[RPA@r²SCAN] RhRuSnZn (No. 216): formation energy per atom = -0.4 eV/atom
[r²SCAN+rVV10] BiGaSe3 (P21/m): formation energy per atom = -0.5 eV/atom
[r²SCAN] ZrCu2Al2 (I4/mmm): formation energy per atom = -0.3 eV/atom
[HSE06] Sr2MnTeO6 (Fm-3m) (remark: not the ground state): formation energy per atom = -2.2 eV/atom
[HSEsol] Ag16Ca7PtTe16 (No. 12): formation energy per atom = -0.7 eV/atom
[r²SCAN] Dy2GaSi (No. 38): formation energy per atom = -0.9 eV/atom
[r²SCAN+rVV10] MgCdTe2 (R3m): formation energy per atom = -0.8 eV/atom
[r²SCAN] Ge2LaRu2 (No. 139): formation energy per atom = -0.7 eV/atom
[PBEsol] AlBa3N3 (No. 176): formation energy per atom = -0.8 eV/atom
[r²SCAN] AlCo4Zr (No. 216), NM calculation: formation energy per atom = -0.1 eV/atom
[r²SCAN] CoKN3U (No. 11): formation energy per atom = -0.8 eV/atom
[r²SCAN] Ag3Te (No. 221): formation energy per atom = 0.0 eV/atom
[r²SCAN+U] NpO5P (No. 62): formation energy per atom = -2.9 eV/atom
[r²SCAN] AsGa3Ge3O8RuSi2 (No. 146): formation energy per atom = -1.5 eV/atom
[r²SCAN] Co2RhSc4 (No. 166): formation energy per atom = -0.4 eV/atom
[r²SCAN] Nb2Be3Si (Fmmm): formation energy per atom = -0.4 eV/atom
[PET-OMAD-S (machine-learned potential)] ordered Sn0.1Si0.7Ge0.2 (No. 8): formation energy per atom = 0.0 eV/atom
[r²SCAN+rVV10] NbPtSe4 (Cm): formation energy per atom = -0.6 eV/atom
[PBEsol] HfTiRuZn (I4/mmm): formation energy per atom = -0.4 eV/atom
[r²SCAN+rVV10] RhS8Sb3 (No. 166): formation energy per atom = -0.3 eV/atom
[HSE06] Hf2N3Zr2 (No. 12) (remark: doubtful: it includes the strain energy of another functional's geometry): formation energy per atom = -1.6 eV/atom
[r²SCAN+rVV10] CaS4Sn2 (No. 65): formation energy per atom = -0.9 eV/atom
[r²SCAN+rVV10] BeKTe3Y (No. 63): formation energy per atom = -1.2 eV/atom
[SCAN] B4CrRu (No. 51): formation energy per atom = -0.3 eV/atom
[r²SCAN] Ag3Cd4 (Immm): formation energy per atom = -0.1 eV/atom
[r²SCAN+rVV10] In4MgTe4 (No. 12): formation energy per atom = -0.5 eV/atom
[r²SCAN] Al5V4 (No. 12): formation energy per atom = -0.3 eV/atom
[PBEsol] AgCu3Ge2Se2Te4 (No. 1): formation energy per atom = -0.1 eV/atom
[HSE06] Mn3Sn2Ti6Tl (No. 65): formation energy per atom = 0.2 eV/atom
[PET-OMat-S+D3(BJ) (machine-learned potential)] Cd5S2Se2Te (R3m): formation energy per atom = -0.5 eV/atom
[r²SCAN] AgDyMg (No. 189): formation energy per atom = -0.3 eV/atom
[r²SCAN] BSc3 (No. 62): formation energy per atom = -0.2 eV/atom